Simulation summary

r2SCAN+rVV10 run on Ag1 Bi1 S4 Sb1 (Imma, #74) (remark: metallic, and in good metals electrons carry most of the heat) finished: bulk/shear modulus ratio = 4.34, longitudinal acoustic velocity = 3.89 km s⁻¹, transverse elastic wave velocity vt = 1.63 km s⁻¹, average sound velocity = 1.85 km s⁻¹, Debye temperature = 189 K, minimal lattice thermal conductivity (k_min) = 0.47 W/mK
r2SCAN run on Al3 Pt12 Ta1 (P4/mmm, #123) (remark: metallic, and in good metals electrons carry most of the heat) finished: bulk/shear modulus ratio = 2.50, longitudinal acoustic velocity = 4.62 km s⁻¹, transverse elastic wave velocity vt = 2.36 km s⁻¹, average sound velocity = 2.64 km s⁻¹, Debye temperature = 319 K, minimal lattice thermal conductivity (k_min) = 0.86 W/mK
r2SCAN run on Be3N2 (Ia-3) finished: bulk/shear modulus ratio = 1.13, longitudinal acoustic velocity = 13.4 km s⁻¹, transverse elastic wave velocity vt = 8.56 km s⁻¹, average sound velocity = 9.41 km s⁻¹, Debye temperature = 1488 K, minimal lattice thermal conductivity (k_min) = 4.8 W/mK
r2SCAN run on C3 Nb2 Sc1 (Pnma, #62) (remark: metallic, and in good metals electrons carry most of the heat) finished: bulk/shear modulus ratio = 1.32, longitudinal acoustic velocity = 9.12 km s⁻¹, transverse elastic wave velocity vt = 5.60 km s⁻¹, average sound velocity = 6.18 km s⁻¹, Debye temperature = 815 K, minimal lattice thermal conductivity (k_min) = 2.2 W/mK
r2SCAN run on La1 O2 Te1 Y1 (I4mm, #107) finished: bulk/shear modulus ratio = 2.37, longitudinal acoustic velocity = 4.45 km s⁻¹, transverse elastic wave velocity vt = 2.31 km s⁻¹, average sound velocity = 2.59 km s⁻¹, Debye temperature = 280 K, minimal lattice thermal conductivity (k_min) = 0.67 W/mK
r2SCAN run on Y3Sc5S8 (R-3m) (remark: metallic, and in good metals electrons carry most of the heat) finished: bulk/shear modulus ratio = 1.94, longitudinal acoustic velocity = 6.51 km s⁻¹, transverse elastic wave velocity vt = 3.60 km s⁻¹, average sound velocity = 4.01 km s⁻¹, Debye temperature = 448 K, minimal lattice thermal conductivity (k_min) = 1.1 W/mK
r2SCAN run on Cu1 Gd2 K1 S4 (Cmcm, #63) finished: bulk/shear modulus ratio = 1.69, longitudinal acoustic velocity = 4.52 km s⁻¹, transverse elastic wave velocity vt = 2.60 km s⁻¹, average sound velocity = 2.89 km s⁻¹, Debye temperature = 301 K, minimal lattice thermal conductivity (k_min) = 0.66 W/mK
r2SCAN run on C1 Co1 Mn1 Si2 Y2 (Cm, #8) (remark: metallic, and in good metals electrons carry most of the heat) finished: bulk/shear modulus ratio = 1.41, longitudinal acoustic velocity = 6.37 km s⁻¹, transverse elastic wave velocity vt = 3.84 km s⁻¹, average sound velocity = 4.25 km s⁻¹, Debye temperature = 505 K, minimal lattice thermal conductivity (k_min) = 1.2 W/mK
r2SCAN run on Cu2 La1 Zn1 (P63/mmc, #194) (remark: metallic, and in good metals electrons carry most of the heat) finished: bulk/shear modulus ratio = 2.58, longitudinal acoustic velocity = 4.02 km s⁻¹, transverse elastic wave velocity vt = 2.03 km s⁻¹, average sound velocity = 2.28 km s⁻¹, Debye temperature = 253 K, minimal lattice thermal conductivity (k_min) = 0.63 W/mK
r2SCAN+rVV10 run on MgIn4S7 (P-3m1) finished: bulk/shear modulus ratio = 4.79, longitudinal acoustic velocity = 3.48 km s⁻¹, transverse elastic wave velocity vt = 1.41 km s⁻¹, average sound velocity = 1.59 km s⁻¹, Debye temperature = 170 K, minimal lattice thermal conductivity (k_min) = 0.45 W/mK
r2SCAN run on In3 Rh2 Zr2 (C2/m, #12) (remark: metallic, and in good metals electrons carry most of the heat) finished: bulk/shear modulus ratio = 2.91, longitudinal acoustic velocity = 4.29 km s⁻¹, transverse elastic wave velocity vt = 2.09 km s⁻¹, average sound velocity = 2.34 km s⁻¹, Debye temperature = 258 K, minimal lattice thermal conductivity (k_min) = 0.64 W/mK
r2SCAN+rVV10 run on Ba3 S1 Se2 (P-3m1, #164) finished: bulk/shear modulus ratio = 1.74, longitudinal acoustic velocity = 3.97 km s⁻¹, transverse elastic wave velocity vt = 2.26 km s⁻¹, average sound velocity = 2.52 km s⁻¹, Debye temperature = 229 K, minimal lattice thermal conductivity (k_min) = 0.44 W/mK
r2SCAN+rVV10 run on Ba4 S1 Te3 (Pmmm, #47) finished: bulk/shear modulus ratio = 1.73, longitudinal acoustic velocity = 3.54 km s⁻¹, transverse elastic wave velocity vt = 2.02 km s⁻¹, average sound velocity = 2.24 km s⁻¹, Debye temperature = 194 K, minimal lattice thermal conductivity (k_min) = 0.36 W/mK
r2SCAN+U run on Co1 O8 Sr4 Ta1 (Cmmm, #65) finished: bulk/shear modulus ratio = 1.68, longitudinal acoustic velocity = 6.33 km s⁻¹, transverse elastic wave velocity vt = 3.65 km s⁻¹, average sound velocity = 4.05 km s⁻¹, Debye temperature = 507 K, minimal lattice thermal conductivity (k_min) = 1.3 W/mK
r2SCAN run on Cr5 Se8 (C2/m, #12) (remark: metallic, and in good metals electrons carry most of the heat) finished: bulk/shear modulus ratio = 1.68, longitudinal acoustic velocity = 3.89 km s⁻¹, transverse elastic wave velocity vt = 2.24 km s⁻¹, average sound velocity = 2.49 km s⁻¹, Debye temperature = 261 K, minimal lattice thermal conductivity (k_min) = 0.58 W/mK
r2SCAN run on Ga1 S3 Y4 (I4/mmm, #139) (remark: metallic, and in good metals electrons carry most of the heat) finished: bulk/shear modulus ratio = 1.51, longitudinal acoustic velocity = 5.72 km s⁻¹, transverse elastic wave velocity vt = 3.39 km s⁻¹, average sound velocity = 3.75 km s⁻¹, Debye temperature = 397 K, minimal lattice thermal conductivity (k_min) = 0.88 W/mK
r2SCAN+U run on As2 Ba2 Co1 O8 (P-1, #2) finished: bulk/shear modulus ratio = 2.28, longitudinal acoustic velocity = 4.42 km s⁻¹, transverse elastic wave velocity vt = 2.33 km s⁻¹, average sound velocity = 2.60 km s⁻¹, Debye temperature = 304 K, minimal lattice thermal conductivity (k_min) = 0.78 W/mK
r2SCAN+rVV10 run on Bi3 La8 Sb1 Te4 (R-3m, #166) (remark: metallic, and in good metals electrons carry most of the heat) finished: bulk/shear modulus ratio = 1.86, longitudinal acoustic velocity = 3.72 km s⁻¹, transverse elastic wave velocity vt = 2.08 km s⁻¹, average sound velocity = 2.32 km s⁻¹, Debye temperature = 211 K, minimal lattice thermal conductivity (k_min) = 0.41 W/mK
r2SCAN run on Au3 In1 La3 Mg2 (Amm2, #38) (remark: metallic, and in good metals electrons carry most of the heat) finished: bulk/shear modulus ratio = 2.81, longitudinal acoustic velocity = 3.41 km s⁻¹, transverse elastic wave velocity vt = 1.68 km s⁻¹, average sound velocity = 1.88 km s⁻¹, Debye temperature = 191 K, minimal lattice thermal conductivity (k_min) = 0.44 W/mK
r2SCAN run on Ag1 Al6 Zn1 (Amm2, #38) (remark: metallic, and in good metals electrons carry most of the heat) finished: bulk/shear modulus ratio = 2.97, longitudinal acoustic velocity = 5.56 km s⁻¹, transverse elastic wave velocity vt = 2.68 km s⁻¹, average sound velocity = 3.02 km s⁻¹, Debye temperature = 356 K, minimal lattice thermal conductivity (k_min) = 0.96 W/mK
r2SCAN run on Ga4 Np1 (Imma, #74) (remark: metallic, and in good metals electrons carry most of the heat) finished: bulk/shear modulus ratio = 1.57, longitudinal acoustic velocity = 3.99 km s⁻¹, transverse elastic wave velocity vt = 2.34 km s⁻¹, average sound velocity = 2.60 km s⁻¹, Debye temperature = 290 K, minimal lattice thermal conductivity (k_min) = 0.68 W/mK
r2SCAN run on H5 Rh1 Sr1 (Pbcm, #57) finished: bulk/shear modulus ratio = 1.75, longitudinal acoustic velocity = 4.59 km s⁻¹, transverse elastic wave velocity vt = 2.62 km s⁻¹, average sound velocity = 2.91 km s⁻¹, Debye temperature = 401 K, minimal lattice thermal conductivity (k_min) = 1.2 W/mK
r2SCAN+rVV10 run on C8H4MnO4 (P2/c, #13) finished: bulk/shear modulus ratio = 1.69, longitudinal acoustic velocity = 4.32 km s⁻¹, transverse elastic wave velocity vt = 2.48 km s⁻¹, average sound velocity = 2.76 km s⁻¹, Debye temperature = 379 K, minimal lattice thermal conductivity (k_min) = 1.1 W/mK
r2SCAN run on Y3Rh4P4 (Immm) (remark: metallic, and in good metals electrons carry most of the heat) finished: bulk/shear modulus ratio = 2.04, longitudinal acoustic velocity = 5.98 km s⁻¹, transverse elastic wave velocity vt = 3.26 km s⁻¹, average sound velocity = 3.63 km s⁻¹, Debye temperature = 425 K, minimal lattice thermal conductivity (k_min) = 1.1 W/mK
r2SCAN run on BiInIrO6 (P-31c) finished: bulk/shear modulus ratio = 2.18, longitudinal acoustic velocity = 4.80 km s⁻¹, transverse elastic wave velocity vt = 2.56 km s⁻¹, average sound velocity = 2.86 km s⁻¹, Debye temperature = 359 K, minimal lattice thermal conductivity (k_min) = 0.98 W/mK
r2SCAN run on Cu2 Er1 Ga1 O7 Sr2 (Ima2, #46) finished: bulk/shear modulus ratio = 1.88, longitudinal acoustic velocity = 5.62 km s⁻¹, transverse elastic wave velocity vt = 3.14 km s⁻¹, average sound velocity = 3.49 km s⁻¹, Debye temperature = 445 K, minimal lattice thermal conductivity (k_min) = 1.2 W/mK
r2SCAN run on Al2 Cu2 Ni3 (C2/m, #12) (remark: metallic, and in good metals electrons carry most of the heat) finished: bulk/shear modulus ratio = 2.71, longitudinal acoustic velocity = 5.91 km s⁻¹, transverse elastic wave velocity vt = 2.94 km s⁻¹, average sound velocity = 3.30 km s⁻¹, Debye temperature = 434 K, minimal lattice thermal conductivity (k_min) = 1.3 W/mK
r2SCAN run on Ag3 Al1 F6 (C2/m, #12) finished: bulk/shear modulus ratio = 4.65, longitudinal acoustic velocity = 3.91 km s⁻¹, transverse elastic wave velocity vt = 1.60 km s⁻¹, average sound velocity = 1.81 km s⁻¹, Debye temperature = 230 K, minimal lattice thermal conductivity (k_min) = 0.72 W/mK
r2SCAN+U run on Fe1 O12 V5 (P1, #1) finished: bulk/shear modulus ratio = 2.06, longitudinal acoustic velocity = 5.73 km s⁻¹, transverse elastic wave velocity vt = 3.11 km s⁻¹, average sound velocity = 3.47 km s⁻¹, Debye temperature = 433 K, minimal lattice thermal conductivity (k_min) = 1.2 W/mK
r2SCAN run on Al1 Sc3 Zr4 (Immm, #71) (remark: metallic, and in good metals electrons carry most of the heat) finished: bulk/shear modulus ratio = 1.90, longitudinal acoustic velocity = 5.30 km s⁻¹, transverse elastic wave velocity vt = 2.95 km s⁻¹, average sound velocity = 3.28 km s⁻¹, Debye temperature = 344 K, minimal lattice thermal conductivity (k_min) = 0.77 W/mK
r2SCAN run on Al3 Au5 (P4/mmm, #123) (remark: metallic, and in good metals electrons carry most of the heat) finished: bulk/shear modulus ratio = 5.04, longitudinal acoustic velocity = 3.65 km s⁻¹, transverse elastic wave velocity vt = 1.45 km s⁻¹, average sound velocity = 1.64 km s⁻¹, Debye temperature = 192 K, minimal lattice thermal conductivity (k_min) = 0.56 W/mK
r2SCAN+rVV10 run on C9H6F3NOS (P21, #4) finished: bulk/shear modulus ratio = 2.20, longitudinal acoustic velocity = 3.28 km s⁻¹, transverse elastic wave velocity vt = 1.75 km s⁻¹, average sound velocity = 1.95 km s⁻¹, Debye temperature = 262 K, minimal lattice thermal conductivity (k_min) = 0.77 W/mK